Calculated properties

When Sr2Fe2GeO7 (P21) is calculated with r2SCAN+U, the magnetic moment per formula unit is 0.00 μB.
When Hg2Zn3Te5 (P3221) is calculated with r2SCAN+rVV10, the total spin moment is 0.00 μB/formula unit.
We ran r2SCAN on CrTi2SiC4 (P3m1) (remark: another spin order may be lower) and found that its total spin moment is 2.0 μB per formula unit.
When CrSnO2 (P63/mmc) is calculated with LDA, the total spin moment per formula unit is 2.93 μB.
When AgHgSbSe2 (P21/m) is calculated with r2SCAN+rVV10, the total spin moment is 0.00 μB per formula unit.
We ran r2SCAN+rVV10 on TlNiCoSe2 (I-4m2) and found that its net magnetic moment is 0.00 μB/formula unit.
We ran rVV10 on Ge2NiF6 (P-3) (remark: another spin order may be lower) and found that its net moment is 2.00 μB/formula unit.
We ran r2SCAN on 4H-SiC and found that its magnetic moment is 0.00 μB per formula unit.